With r2SCAN meta-GGA, we obtain for La8CoPt2 (C2/m) a plasma frequency of 2.10 eV, a rms Fermi velocity of 2.55 ×10⁵ m/s, a resistivity times mean free path of 30.5 ×10⁻¹⁶ Ω m², a lowest plasma frequency of 1.86 eV, a highest plasma frequency of 2.34 eV and a resistivity times mean free path along best axis of 25.3 ×10⁻¹⁶ Ω m².

Calculations on PuAuAs2 (P4/nmm) with r2SCAN meta-GGA yield a plasma frequency of 3.51 eV, a rms Fermi velocity of 6.50 ×10⁵ m/s, a resistivity times mean free path of 34.9 ×10⁻¹⁶ Ω m², a lowest plasma frequency of 0.25 eV, a highest plasma frequency of 4.29 eV and a resistivity times mean free path along best axis of 23.3 ×10⁻¹⁶ Ω m².

With r2SCAN meta-GGA, we obtain for Cu2PtSn4 (R-3m, #166) a plasma frequency of 6.69 eV, a rms Fermi velocity of 10.0 ×10⁵ m/s, a resistivity times mean free path of 11.5 ×10⁻¹⁶ Ω m², a lowest plasma frequency of 6.36 eV, a highest plasma frequency of 6.85 eV and a resistivity times mean free path along best axis of 10.9 ×10⁻¹⁶ Ω m².

Calculations on C3Sb3Ti2Zr4 (C2/c, #15) with r2SCAN meta-GGA yield a plasma frequency of 3.95 eV, a rms Fermi velocity of 4.39 ×10⁵ m/s, a resistivity times mean free path of 14.5 ×10⁻¹⁶ Ω m², a lowest plasma frequency of 2.87 eV, a highest plasma frequency of 4.41 eV and a resistivity times mean free path along best axis of 11.6 ×10⁻¹⁶ Ω m².

With r2SCAN meta-GGA, we obtain for RuScZr2 (Imm2, #44) a plasma frequency of 3.60 eV, a rms Fermi velocity of 4.07 ×10⁵ m/s, a resistivity times mean free path of 16.8 ×10⁻¹⁶ Ω m², a lowest plasma frequency of 3.44 eV, a highest plasma frequency of 3.82 eV and a resistivity times mean free path along best axis of 14.6 ×10⁻¹⁶ Ω m².

With r2SCAN meta-GGA, we obtain for Pt3Rh4Sn (C2/m, #12) a plasma frequency of 3.53 eV, a rms Fermi velocity of 2.21 ×10⁵ m/s, a resistivity times mean free path of 9.90 ×10⁻¹⁶ Ω m², a lowest plasma frequency of 3.40 eV, a highest plasma frequency of 3.66 eV and a resistivity times mean free path along best axis of 9.42 ×10⁻¹⁶ Ω m².

Calculations on Nb6OsPt (Pm-3) with r2SCAN meta-GGA yield a plasma frequency of 3.82 eV, a rms Fermi velocity of 4.14 ×10⁵ m/s and a resistivity times mean free path of 15.4 ×10⁻¹⁶ Ω m².

With r2SCAN meta-GGA, we obtain for Sr3PdSn3 (C2/m) a plasma frequency of 2.63 eV, a rms Fermi velocity of 4.91 ×10⁵ m/s, a resistivity times mean free path of 36.3 ×10⁻¹⁶ Ω m², a lowest plasma frequency of 1.98 eV, a highest plasma frequency of 3.47 eV and a resistivity times mean free path along best axis of 22.1 ×10⁻¹⁶ Ω m².

Calculations on Ga4La2MgPt3 (P-4m2, #115) with r2SCAN meta-GGA yield a plasma frequency of 4.22 eV, a rms Fermi velocity of 4.97 ×10⁵ m/s, a resistivity times mean free path of 14.7 ×10⁻¹⁶ Ω m², a lowest plasma frequency of 2.43 eV, a highest plasma frequency of 4.88 eV and a resistivity times mean free path along best axis of 11.2 ×10⁻¹⁶ Ω m².

With r2SCAN meta-GGA, we obtain for Mn2Co3Ge (Cmmm) a plasma frequency of 3.13 eV, a rms Fermi velocity of 2.92 ×10⁵ m/s, a resistivity times mean free path of 16.5 ×10⁻¹⁶ Ω m², a lowest plasma frequency of 2.75 eV, a highest plasma frequency of 3.59 eV and a resistivity times mean free path along best axis of 13.1 ×10⁻¹⁶ Ω m².

Calculations on La4Pt2I3 (P-3m1) with r²SCAN+rVV10 yield a plasma frequency of 1.97 eV, a rms Fermi velocity of 2.63 ×10⁵ m/s, a resistivity times mean free path of 34.8 ×10⁻¹⁶ Ω m², a lowest plasma frequency of 0.45 eV, a highest plasma frequency of 2.39 eV and a resistivity times mean free path along best axis of 23.7 ×10⁻¹⁶ Ω m².

With r2SCAN meta-GGA, we obtain for C3TiZr2 (P-3m1, #164) a plasma frequency of 3.41 eV, a rms Fermi velocity of 6.30 ×10⁵ m/s, a resistivity times mean free path of 28.5 ×10⁻¹⁶ Ω m², a lowest plasma frequency of 3.37 eV, a highest plasma frequency of 3.47 eV and a resistivity times mean free path along best axis of 26.7 ×10⁻¹⁶ Ω m².